DFT results

Calculations on SrIn2CaCl6 [R3, rhombohedral] with r²SCAN yield a cell volume V (hexagonal axes) of 960.0 Å³ and a number of formula units Z of 3.
With r2SCAN+U, we obtain for Ni3Tl2F8 [C2/m, monoclinic] a cell volume of 415.7 Å³ and a number of atoms in the cell of 26.
Calculations on CeRaN2 [P6_3/mmc, hexagonal] with r²SCAN yield a unit-cell volume (Z = 2) of 154.2 Å³ and a volume per atom of 19.27 Å³.
Calculations on Sr4Sb2O [Pnma, orthorhombic] with r²SCAN yield a conventional cell volume of 912.5 Å³ and a number of formula units Z of 4.